DFT results

Within BLYP, Cs-I (remark: from a calculation that gave no moduli) is found to have a single-crystal elastic constant C11 of 1.5 GPa, a single-crystal elastic constant C12 of 1.7 GPa, a single-crystal elastic constant C13 of 1.7 GPa, a single-crystal elastic constant C33 of 1.5 GPa, a single-crystal elastic constant C44 of 0.9 GPa and a single-crystal elastic constant C66 of 0.9 GPa. Experiment gives it a C11 of 2.5 GPa (bcc, 298 K), a C12 of 2.06 GPa (cubic, single crystal, 78 K) and a C44 of 1.48 GPa (bcc, single crystal, 78 K).